Cu2InAlO4 (P-3m1) / LDA / unit cell volume (8 atoms): 91.44 Å³
rhombohedral Sn4HgSeTe4 (R3m) / SevenNet-0 (machine-learned potential) / unit cell volume (hexagonal axes): 939.3 Å³ / number of atoms in the cell: 30
cubic antiperovskite Ba3SbN (Pm-3m) / PBE / unit cell volume: 168.8 Å³ / number of formula units Z: 1
tetragonal NbW5Mo2 (I4/mmm) / r2SCAN+SOC / cell volume V: 257.0 Å³ / number of atoms in the cell: 16 / volume per atom: 16.07 Å³
trigonal Ga2InP2Sb (P3m1) / r2SCAN / unit cell volume (Z = 1): 149.0 Å³
cubic In7Te (Fm-3m) / vdW-DF-cx / unit cell volume: 868.8 Å³ / number of atoms in the cell: 32 / volume per atom: 27.15 Å³
Cd2MgWO6 (I4/m) / PBE / volume of the conventional unit cell: 239.3 Å³ / number of atoms in the cell: 20
monoclinic ordered Si0.5Ge0.5O2 (P2_1/c) / PBE / unit-cell volume (12 atoms): 106.4 Å³
BN (Fm-3m) / vdW-DF-cx / volume of the conventional unit cell: 43.02 Å³ / number of formula units Z: 4 / volume per atom: 5.378 Å³
In4AlN5 (I4/mmm) / revPBE / conventional cell volume: 252.1 Å³ / number of atoms in the cell: 20 / volume per atom: 12.61 Å³
La2CuO4 (P6/mmm) / r2SCAN / unit cell volume (Z = 1): 113.4 Å³
tetragonal CsAu2Sn2 (I4/mmm) / r2SCAN / unit cell volume: 315.9 Å³ / number of formula units Z: 2
GeBi2In2Se7 (P-3m1) / LDA / unit cell volume (12 atoms): 299.6 Å³
β-NiO(OH) (C2/m) / r2SCAN / unit-cell volume: 132.6 Å³ / number of formula units Z: 4
rhombohedral Sn2Ge3Se5 (R-3m) / PET-MAD-S 1.6 (machine-learned potential) / volume of the unit cell (hexagonal axes): 731.0 Å³ / number of formula units Z: 3
MgZnLa2In2 (Cmme) / PET-OMat-S (machine-learned potential) / cell volume: 672.2 Å³ / number of formula units Z: 4
triclinic TaV3B4 (P-1) / SevenNet-l3i5 (machine-learned potential) / conventional cell volume (16 atoms): 155.8 Å³
Be2GeO4 (I-42d) / r2SCAN / unit cell volume (Z = 4): 242.5 Å³ / volume per atom: 8.660 Å³
C2GeSi7 (R3m) / PBEsol / unit cell volume (hexagonal axes, 30 atoms): 476.2 Å³
orthorhombic CsBi3Se5 (Pnma) / r2SCAN+rVV10 / unit cell volume: 1164 Å³ / number of formula units Z: 4
tetragonal ordered Ga0.5Al0.5N (I-42d) / PET-OMat-S+D3(BJ) (machine-learned potential) / unit-cell volume: 175.3 Å³ / number of atoms in the cell: 16 / volume per atom: 10.96 Å³
tetragonal HfMoS5 (I4mm) / PBE / volume of the unit cell: 484.2 Å³ / number of formula units Z: 2
tetragonal PZT 50/50 (Pb2ZrTiO6) (I4mm) / PBE / unit cell volume: 277.8 Å³ / number of atoms in the cell: 20
tetragonal Hf2Ru (P4/mmm) / PBEsol / unit cell volume (Z = 2): 108.4 Å³